{"formula": "NiTiP₂", "sg": "Pnma, no. 62", "xc": "r2SCAN", "magnitude of CQ(Ni) [MHz]": 10.8, "highest nuclear quadrupole resonance frequency of nickel [MHz]": 6.05}
{"formula": "ScAuBa₂O₄", "sg": "P4/mmm, no. 123", "xc": "r2SCAN", "magnitude of CQ(Sc) [MHz]": 35.9, "highest nuclear quadrupole resonance frequency of scandium [MHz]": 7.69}
{"formula": "ZnPdNb", "sg": "Cmcm, no. 63", "xc": "r2SCAN", "magnitude of CQ(Pd) [MHz]": 71.0, "highest nuclear quadrupole resonance frequency of palladium [MHz]": 20.6, "principal EFG component Vzz at the Zn site [×10²¹ V/m²]": -0.98, "Zn quadrupolar asymmetry parameter ηQ": 0.86, "magnitude of CQ(Zn) [MHz]": 2.88, "highest nuclear quadrupole resonance frequency of zinc [MHz]": 0.778}
{"formula": "Cu₂Mg₄Ca", "sg": "P4₂/mnm, no. 136", "xc": "r2SCAN", "magnitude of CQ(Cu) [MHz]": 7.39, "highest nuclear quadrupole resonance frequency of copper [MHz]": 3.73}
{"formula": "Ba₂VO₉P₂", "sg": "C2/c, no. 15", "xc": "r2SCAN+U", "magnitude of CQ(V) [MHz]": 9.34, "highest nuclear quadrupole resonance frequency of vanadium [MHz]": 1.98, "principal EFG component Vzz at the P site [×10²¹ V/m²]": -2.11, "P quadrupolar asymmetry parameter ηQ": 0.90}
{"formula": "Co₃MoHf₂", "sg": "P6₃/mmc, no. 194", "xc": "r2SCAN", "magnitude of CQ(Mo) [MHz]": 1.81, "highest nuclear quadrupole resonance frequency of molybdenum [MHz]": 0.537, "principal EFG component Vzz at the Co site [×10²¹ V/m²]": 3.27, "Co quadrupolar asymmetry parameter ηQ": 0.25, "magnitude of CQ(Co) [MHz]": 33.2, "highest nuclear quadrupole resonance frequency of cobalt [MHz]": 7.06}
{"formula": "Cu₂LaBaGe₂", "sg": "P3̄m1, no. 164", "xc": "r2SCAN", "magnitude of CQ(La) [MHz]": 10.4, "highest nuclear quadrupole resonance frequency of lanthanum [MHz]": 2.23, "principal EFG component Vzz at the Cu site [×10²¹ V/m²]": 6.17, "Cu quadrupolar asymmetry parameter ηQ": 0.00, "magnitude of CQ(Cu) [MHz]": 32.8, "highest nuclear quadrupole resonance frequency of copper [MHz]": 16.4}
{"formula": "Al₃CoMg₃Si₂", "sg": "P6̄2m, no. 189", "xc": "r2SCAN", "magnitude of CQ(Co) [MHz]": 51.9, "highest nuclear quadrupole resonance frequency of cobalt [MHz]": 11.1, "principal EFG component Vzz at the Al site [×10²¹ V/m²]": 1.31, "Al quadrupolar asymmetry parameter ηQ": 0.92, "magnitude of CQ(Al) [MHz]": 4.64, "highest nuclear quadrupole resonance frequency of aluminum [MHz]": 1.24}